First-principles data

As₂InRbZn (C2/m), Cu_{Zn}, 1-in-6 replacement
functional: LDA
remark: doubtful: it includes the strain energy of another functional's geometry
substitutional energy: 0.68 eV

Ga₂SeSi (I-42d)
functional: r²SCAN
remark: signs depend on the cell's orientation
piezoelectric matrix element e14 (stress-charge form): 0.40 C m⁻²
piezoelectric matrix element e36 (stress-charge form): 0.39 C m⁻²

B₂O₆TiZn (P2₁/c), self-trapped hole polaron
functional: r²SCAN
self-trapping energy: 0.75 eV
energy level above the valence band maximum: 1.96 eV
lattice deformation energy: 1.21 eV
activation energy for hopping: 0.26 eV

ordered inverse spinel Mg₂O₄Ti
functional: r2SCAN with spin–orbit coupling
magnitude of the valence-band spin splitting: 0.00 meV
SOC-induced conduction-band spin splitting: 0.00 meV